Computed values

| compound | space group | functional | tuned short-range exact-exchange mixing parameter [%] | spread Ω of the Wannier function used in the optimal tuning [Å²] |
|---|---|---|---|---|
| monoclinic As2Se3 | P21/c | an optimally tuned hybrid (PBE-based) | 25.2 | 2.94 |